First-principles data

triclinic CaMn4O5 [P-1] / r²SCAN+U / volume of the conventional unit cell (20 atoms): 229.6 Å³
tetragonal WC [P4/nmm] / r²SCAN-L / volume of the conventional unit cell (4 atoms): 42.28 Å³
BiCdO3 [R3] / DFT-r2SCAN / volume of the unit cell (hexagonal axes): 432.3 Å³ / number of atoms in the cell: 30
cubic Ti3Pt [Pm-3n] / optB86b-vdW / volume of the unit cell: 125.5 Å³ / number of atoms in the cell: 8